formula, symmetry, theory, Mo spin moment [Bohr magnetons]
MoOCl₂, C2/m, r2SCAN+rVV10, 0.34
GaMo₄S₈, F-43m, hybrid DFT (HSE06), 0.19